DFT results

r2SCAN meta-GGA run on melt-quenched amorphous Si42.86N57.14 (at.%), I_N, mean of the individual site values (remark: the same calculation in HSE06 failed its lab check in oxides; a learned potential made the glass) finished: (+/2+) thermodynamic transition level above the valence band edge = 1.02 eV, (0/+) thermodynamic transition level above the valence band edge = 0.64 eV, (−/0) thermodynamic transition level above the valence band edge = 2.11 eV, (0/2+) thermodynamic transition level above the valence band edge = 0.83 eV
r²SCAN+rVV10 with HSE06 band edges run on InBiSe3 (R3m), Vac_Bi finished: (3−/+) thermodynamic transition level above the valence band edge = 0.40 eV, (3−/+) thermodynamic transition level below the conduction band edge = 0.82 eV
HSE06 hybrid DFT run on WY6O12 (R-3), O_i finished: (+/2+) thermodynamic transition level above the valence band edge = 0.73 eV, (+/2+) thermodynamic transition level below the conduction band edge = 3.81 eV, (0/+) thermodynamic transition level above the valence band edge = 1.01 eV, (0/+) thermodynamic transition level below the conduction band edge = 3.53 eV, (2−/0) thermodynamic transition level above the valence band edge = 1.94 eV, (2−/0) thermodynamic transition level below the conduction band edge = 2.59 eV
r²SCAN with HSE06 band edges run on V2MgAg2BaO8 (P-3), Al_Mg (remark: further charges may be stable) finished: (0/+) thermodynamic transition level above the valence band edge = 3.37 eV, (0/+) thermodynamic transition level below the conduction band edge = 1.06 eV
DD-RSH-CAM run on Ga4SbAs3 (P-43m), Sb on Ga's site (remark: further charges may be stable) finished: (+/2+) thermodynamic transition level above the valence band edge = 0.58 eV, (+/2+) thermodynamic transition level below the conduction band edge = 0.33 eV, (0/+) thermodynamic transition level above the valence band edge = 0.80 eV, (0/+) thermodynamic transition level below the conduction band edge = 0.11 eV
DD-RSH-CAM run on Ta4Ba5O15 (P-3m1), W_Ta, on the 2c site with fractional coordinates (0, 0, 0.31) (remark: further charges may be stable) finished: (0/+) thermodynamic transition level above the valence band edge = 4.55 eV, (0/+) thermodynamic transition level below the conduction band edge = 1.08 eV
HSE06 hybrid DFT run on thortveitite-type Mg2P2O7, Li_i (remark: further charges may be stable) finished: (0/+) thermodynamic transition level above the valence band edge = 6.29 eV, (0/+) thermodynamic transition level below the conduction band edge = 1.21 eV
HSE06 hybrid DFT run on IrS2 (Pnma), As_S, on the 4c site with fractional coordinates (0.26, 0.25, 0.68) finished: (−/0) thermodynamic transition level above the valence band edge = 0.05 eV, (−/0) thermodynamic transition level below the conduction band edge = 1.08 eV
r²SCAN with HSE06 band edges run on ordered Sr0.5Ca1.5Ge (Pmc21), Ge_i (remark: further charges may be stable) finished: (+/2+) thermodynamic transition level above the valence band edge = 0.08 eV, (+/2+) thermodynamic transition level below the conduction band edge = 0.74 eV, (0/+) thermodynamic transition level above the valence band edge = 0.42 eV, (0/+) thermodynamic transition level below the conduction band edge = 0.40 eV, (2−/0) thermodynamic transition level above the valence band edge = 0.81 eV, (2−/0) thermodynamic transition level below the conduction band edge = 0.01 eV
HSE06 hybrid DFT run on BaTe4O9 (C2/c), Vac_Ba finished: (2−/0) thermodynamic transition level above the valence band edge = 1.13 eV, (2−/0) thermodynamic transition level below the conduction band edge = 3.17 eV
r²SCAN with HSE06 band edges run on Li2PtI6O18 (P3), S_O, Wyck. 3d, x/a = 0.53, y/b = 0.39, z/c = 0.32 (remark: further charges may be stable) finished: (0/2+) thermodynamic transition level above the valence band edge = 1.66 eV, (0/2+) thermodynamic transition level below the conduction band edge = 1.88 eV
HSE06 hybrid DFT run on BaLiAs (P-6m2), Ba_i (remark: further charges may be stable) finished: (+/2+) thermodynamic transition level above the valence band edge = 0.94 eV, (+/2+) thermodynamic transition level below the conduction band edge = 0.29 eV
r2SCAN meta-GGA run on amorphous ZrO2, Mg on Zr's site, mean over sites (remark: the same calculation in HSE06 failed its lab check; a learned potential made the glass) finished: (−/0) thermodynamic transition level above the valence band edge = 0.94 eV, (2−/−) thermodynamic transition level above the valence band edge = 0.43 eV, (2−/0) thermodynamic transition level above the valence band edge = 0.69 eV
r²SCAN+rVV10 with HSE06 band edges run on ordered Cd0.2Zn0.8Te0.8S0.2 (Imm2), Vac_Cd (remark: further charges may be stable) finished: (2−/−) thermodynamic transition level above the valence band edge = 0.71 eV, (2−/−) thermodynamic transition level below the conduction band edge = 1.30 eV
r²SCAN+rVV10 with HSE06 band edges run on ordered Mg0.25Hg0.25Cd0.5Se (I-42m), Li_Cd finished: (−/0) thermodynamic transition level above the valence band edge = 0.19 eV, (−/0) thermodynamic transition level below the conduction band edge = 1.42 eV
DD-RSH-CAM run on Zn2Sn2As3P (C2), Sb on Sn's site finished: (0/+) thermodynamic transition level above the valence band edge = 1.07 eV, (0/+) thermodynamic transition level below the conduction band edge = 0.00 eV
HSE06 hybrid DFT run on GaBi3S6 (Cmc21), Sn_Bi, at (0.19, 0.4, 0.07) on the 8b Wyckoff position finished: (−/+) thermodynamic transition level above the valence band edge = 1.10 eV, (−/+) thermodynamic transition level below the conduction band edge = 1.04 eV
PBE0 run on ZnGaInO4 (P2/m), W_In-N_O, ordered alloy phase finished: (+/2+) thermodynamic transition level above the valence band edge = 2.83 eV
HSE06 hybrid DFT run on 4H-SiC (P63mc), B on Si's site next to interstitial F (remark: B_Si–F_i can rearrange into a lower defect; at or just beyond a band edge in HSE06) finished: (0/+) thermodynamic transition level above the valence band edge = -0.02 eV, (0/+) thermodynamic transition level below the conduction band edge = 3.16 eV
r²SCAN with HSE06 band edges run on Hf2MgO5 (Cmcm), Vac_Mg finished: (2−/−) thermodynamic transition level above the valence band edge = 2.25 eV, (2−/−) thermodynamic transition level below the conduction band edge = 4.20 eV
HSE06 hybrid DFT run on LaHPo (P-6m2), Vac_La (remark: further charges may be stable) finished: (+/2+) thermodynamic transition level above the valence band edge = 0.12 eV, (+/2+) thermodynamic transition level below the conduction band edge = 2.11 eV, (−/+) thermodynamic transition level above the valence band edge = 0.47 eV, (−/+) thermodynamic transition level below the conduction band edge = 1.76 eV, (3−/−) thermodynamic transition level above the valence band edge = 1.77 eV, (3−/−) thermodynamic transition level below the conduction band edge = 0.47 eV
PBE0 run on alpha-Al2O3 (R-3c), Si on Al's site next to a vacancy of Al (remark: Si_Al–v_Al(+3) can rearrange into a lower defect; the host may rearrange around Si_Al–v_Al(+3); Si_Al–v_Al(+2) can rearrange into a lower defect; the host may rearrange around Si_Al–v_Al(+2); Si_Al–v_Al can rearrange into a lower defect) finished: (2+/3+) thermodynamic transition level above the valence band edge = 0.58 eV
r²SCAN with HSE06 band edges run on double perovskite MoZnSr2O6 (I4/m), Vac_Mo finished: (3+/4+) thermodynamic transition level above the valence band edge = 0.84 eV, (3+/4+) thermodynamic transition level below the conduction band edge = 2.80 eV, (6−/2−) thermodynamic transition level above the valence band edge = 2.28 eV, (6−/2−) thermodynamic transition level below the conduction band edge = 1.37 eV
HSE06 hybrid DFT run on zinc-blende GaP (F-43m), Ni on Ga's site finished: (−/0) thermodynamic transition level above the valence band edge = 0.48 eV, (−/0) thermodynamic transition level below the conduction band edge = 1.79 eV, (2−/−) thermodynamic transition level above the valence band edge = 1.72 eV, (2−/−) thermodynamic transition level below the conduction band edge = 0.54 eV [measured: GaP (F-43m): defect level above the valence band 500 meV (for Ni, deep acceptor, Ni3+ (d7)), defect level below the conduction band 0.82 eV (for Ni, acceptor, one of two levels), defect level above the valence band 1.55 eV (for Ni, double acceptor (2-/-), substitutional on cation site), defect level below the conduction band 0.82 eV (for Ni, second acceptor, substitutional, DLTS and transient capacitance)]
r²SCAN with HSE06 band edges run on Y4Si2O7S3 (I41/amd), F_O, 16h site at (0, 0.02, 0.17) finished: (−/+) thermodynamic transition level above the valence band edge = 3.29 eV, (−/+) thermodynamic transition level below the conduction band edge = 0.24 eV
r²SCAN with HSE06 band edges run on GaScSr2S5 (Cmc21), Sr_Sc (remark: further charges may be stable) finished: (−/0) thermodynamic transition level above the valence band edge = 0.55 eV, (−/0) thermodynamic transition level below the conduction band edge = 2.38 eV
DD-RSH-CAM run on 4H-AlN, Mg_Al, at (0, 0, 0), Wyckoff 2a (remark: further charges may be stable) finished: (−/0) thermodynamic transition level above the valence band edge = 1.42 eV, (−/0) thermodynamic transition level below the conduction band edge = 4.91 eV [measured: AlN (wurtzite, P63mc): defect level above the valence band 510 meV, or 0.51 eV (for Mg, acceptor activation energy)]
PBE0 run on ZnO, Vac_Zn-Al_Zn finished: (0/+) thermodynamic transition level above the valence band edge = 0.76 eV, (−/0) thermodynamic transition level above the valence band edge = 1.14 eV
HSE06 hybrid DFT run on SrAlF5 (P21/c), Be on Al's site, site 4e at 0.3 0.21 0.66 finished: (0/+) thermodynamic transition level above the valence band edge = 1.32 eV, (0/+) thermodynamic transition level below the conduction band edge = 8.49 eV, (−/0) thermodynamic transition level above the valence band edge = 1.43 eV, (−/0) thermodynamic transition level below the conduction band edge = 8.39 eV
HSE06 hybrid DFT run on GaAl7O12 (R-3), N on O's site, site 18f at 0.0 0.16 0.25 finished: (−/0) thermodynamic transition level above the valence band edge = 2.82 eV, (−/0) thermodynamic transition level below the conduction band edge = 4.63 eV
HSE06 hybrid DFT run on monoclinic VLaO4, La_i finished: (0/3+) thermodynamic transition level above the valence band edge = 3.25 eV, (0/3+) thermodynamic transition level below the conduction band edge = 1.90 eV
r²SCAN with HSE06 band edges run on PbTeO3 (P41), Pb vacancy (remark: further charges may be stable) finished: (2+/3+) thermodynamic transition level above the valence band edge = 0.24 eV, (2+/3+) thermodynamic transition level below the conduction band edge = 3.58 eV, (2−/2+) thermodynamic transition level above the valence band edge = 1.09 eV, (2−/2+) thermodynamic transition level below the conduction band edge = 2.73 eV